Simulation summary

formula  symmetry  system  theory  result
titanium aluminum oxide (Ti3AlO)  Cmcm  -  r²SCAN  heat of formation -1.4 eV per atom
Ba2NiGe  R3m  neutral Ni vacancy, 28-atom cell  optPBE-vdW  electronic DOS in a window of about ±0.4 eV centered on the Fermi energy 0.882 states/eV per atom